Computed values

| crystal | space group | theory | result |
|---|---|---|---|
| Cr2MoO8 | Cm | r2SCAN+U+rVV10 | volume of the unit cell (Z = 2) 289.7 Å³ |
| Ni2CoGaO6 | R3 | DFT-PBEsol | volume of the unit cell (hexagonal axes, 30 atoms) 268.4 Å³ |
| Ba2MnTe3 | Pnma | r2SCAN+rVV10 | volume of the unit cell 871.7 Å³; number of formula units Z 4; volume per atom 36.32 Å³ |
| Sr2AlSbO6 | P4/mmm | hybrid DFT (HSE06) | volume of the unit cell 118.7 Å³; number of atoms in the cell 10 |
| HfTi2O5 | P63/mmc | r2SCAN+U | volume of the unit cell (Z = 2) 197.0 Å³ |
| ZnMoO4 | P2/c | PET-OMAD-S (machine-learned potential) | volume of the unit cell (12 atoms) 130.1 Å³; volume per atom 10.84 Å³ |
| MgIr2Al | Fm-3m | DFT-PBEsol | volume of the unit cell (Z = 4) 221.1 Å³ |
| GaBP2 | P-4m2 | PET-OMat-S (machine-learned potential) | volume of the unit cell (Z = 1) 63.68 Å³ |
| CaMg3O4 | Pm-3m | PET-OMAD-S (machine-learned potential) | volume of the unit cell (8 atoms) 85.10 Å³ |
| Sn3Si5 | P-43m | SevenNet-l3i5 (machine-learned potential) | volume of the unit cell 207.7 Å³; number of atoms in the cell 8 |
| Sr3AlN3 | Cmce | r2SCAN+rVV10 | volume of the unit cell (56 atoms) 923.4 Å³ |
| Sr2Sb | R-3m | vdW-DF3-opt2 | volume of the unit cell (hexagonal axes) 425.5 Å³; number of atoms in the cell 9; volume per atom 47.28 Å³ |